Simulation summary

r²SCAN run on Cs2KGaH6 (Fm-3m) finished: cell volume V = 692.0 Å³, number of formula units Z = 4, volume per atom = 17.30 Å³
r²SCAN+rVV10 run on Ca2Cu4SeS3 (Cm) finished: cell volume V = 349.1 Å³, number of formula units Z = 2
r²SCAN run on VSr₂N₃ (C2/c) finished: cell volume V (Z = 8) = 770.4 Å³
revPBE+D3 run on Ga2SeS (P63mc) finished: cell volume V (8 atoms) = 188.7 Å³